DFT results

TaMnFeSi [F-43m] by r2SCAN -> electron occupation of the 3p subshell per silicon atom 3.0, DOS-weighted average of E − E_VBM over occupied Si 3p states -4.61 eV